Simulation summary

Q: What does DFT-r2SCAN give for Pd$_{3}$AgSb$_{8}$ (R-3)?
A: The unit cell volume (hexagonal axes) is 855.7 Å³ and the number of formula units Z is 3.

Task: estimate the DFT-PBEsol result for TiTaNbN3 (Imm2).
Answer: unit cell volume 121.5 Å³ and number of atoms in the cell 12

Task: estimate the PET-OMAD-S (machine-learned potential) result for W$_{2}$MoGe$_{6}$ (C222).
Answer: unit cell volume 267.3 Å³ and number of formula units Z 2

Q: What does DFT-PBEsol give for K$_{2}$CuAgHf$_{2}$S$_{6}$ (Amm2)?
A: The unit cell volume is 513.0 Å³, the number of atoms in the cell is 24 and the volume per atom is 21.37 Å³.

Task: estimate the r2SCAN+rVV10 result for Ba$_{3}$PtP (P2$_{1}$/c).
Answer: unit cell volume (Z = 4) 686.2 Å³

Q: What does EAM (force field) give for PtAg$_{3}$ (P4/mmm)?
A: The unit cell volume (Z = 1) is 64.60 Å³.

Task: estimate the DFT-PBE result for CsCoMnO$_{4}$ (I-4).
Answer: unit cell volume (14 atoms) 267.3 Å³ and volume per atom 19.09 Å³

Q: What does r2SCAN+D3(BJ) give for C$_{6}$HI$_{2}$N$_{3}$O$_{6}$ (C2)?
A: The unit cell volume is 545.4 Å³ and the number of formula units Z is 2.

Q: What does SevenNet-0 (machine-learned potential) give for RhPt$_{3}$ (Pm-3m)?
A: The unit cell volume is 61.44 Å³ and the number of atoms in the cell is 4.

Q: What does r2SCAN+SOC give for Au$_{2}$Ga$_{2}$Sn (P6$_{3}$/mmc)?
A: The unit cell volume is 202.0 Å³ and the number of atoms in the cell is 10.

Task: estimate the DFT-r2SCAN result for La$_{6}$Ge$_{3}$N$_{2}$ (I4/mmm).
Answer: unit cell volume 599.9 Å³ and number of atoms in the cell 22

Task: estimate the PET-OMAD-S (machine-learned potential) result for Rb$_{3}$AgMg$_{4}$Sb$_{4}$ (I4mm).
Answer: unit cell volume 764.6 Å³ and number of atoms in the cell 24

Task: estimate the DFT (LDA) result for Ba$_{2}$CaNBi (P4/mmm).
Answer: unit cell volume (Z = 1) 145.2 Å³

Task: estimate the DFT-PBE result for LaRhO3 (Pnma).
Answer: unit cell volume (Z = 4) 255.6 Å³ and volume per atom 12.78 Å³

Task: estimate the DFT-r2SCAN result for Lu$_{7}$Ta$_{8}$SbO$_{32}$ (C2).
Answer: unit cell volume (Z = 2) 1156 Å³

Task: estimate the PET-OMat-S (machine-learned potential) result for Zr$_{4}$HfTaMo$_{2}$C$_{8}$ (C2/m).
Answer: unit cell volume 382.4 Å³, number of atoms in the cell 32 and volume per atom 11.95 Å³

Task: estimate the DFT-r2SCAN result for ZnAlAsSe (P3m1).
Answer: unit cell volume (4 atoms) 91.24 Å³

Q: What does MACE-MPA-0+D3(BJ) (machine-learned potential) give for NbOI$_{2}$ (niobium oxide diiodide) (C2/m)?
A: The unit cell volume is 441.3 Å³ and the number of atoms in the cell is 16.

Task: estimate the DFT-r2SCAN result for LuCo$_{2}$Cr$_{3}$S$_{8}$ (R-3m).
Answer: unit cell volume (hexagonal axes, Z = 3) 774.9 Å³

Q: What does DFT-PBE give for RuNi$_{2}$Ga (Fm-3m)?
A: The unit cell volume is 201.2 Å³, the number of atoms in the cell is 16 and the volume per atom is 12.58 Å³.

Task: estimate the HSE06+D3 result for Zr$_{2}$TiS$_{3}$Se$_{3}$ (Cm).
Answer: unit cell volume (Z = 2) 422.3 Å³

Task: estimate the DFT-PBEsol result for RuIn$_{3}$ (P4$_{2}$/mnm).
Answer: unit cell volume 352.8 Å³, number of atoms in the cell 16 and volume per atom 22.05 Å³

Q: What does r2SCAN+rVV10 give for In$_{3}$Hf$_{2}$NCl$_{2}$ (P-3m1)?
A: The unit cell volume is 174.7 Å³, the number of formula units Z is 1 and the volume per atom is 21.84 Å³.

Q: What does DFT-r2SCAN give for Ba$_{5}$Ag$_{2}$Ga (I4/mcm)?
A: The unit cell volume is 1296 Å³ and the number of atoms in the cell is 32.

Task: estimate the AM05 result for TaNbVW (F-43m).
Answer: unit cell volume (Z = 4) 254.0 Å³

Q: What does r2SCAN+U give for CaMn(CO3)2 (R-3)?
A: The unit cell volume (hexagonal axes, 30 atoms) is 337.5 Å³ and the volume per atom is 11.25 Å³.

Task: estimate the DFT-r2SCAN result for Dy$_{2}$CuGe$_{6}$ (Amm2).
Answer: unit cell volume (18 atoms) 347.0 Å³

Task: estimate the DFT (LDA) result for NbW$_{3}$ (P4/mmm).
Answer: unit cell volume (4 atoms) 63.02 Å³

Task: estimate the DFT-PBEsol result for SrCu$_{2}$In$_{2}$ (I4/mmm).
Answer: unit cell volume 214.4 Å³ and number of atoms in the cell 10

Q: What does DFT-PBEsol give for In2Ga2PSbAs2 (Pm)?
A: The unit cell volume is 208.6 Å³, the number of atoms in the cell is 8 and the volume per atom is 26.08 Å³.

Q: What does rev-vdW-DF2 give for GaBN$_{2}$ (P-6m2)?
A: The unit cell volume (Z = 1) is 47.04 Å³.

Q: What does WC give for ZnIn$_{2}$Te$_{4}$ (zinc indium telluride) (I-4)?
A: The unit cell volume (Z = 2) is 453.6 Å³.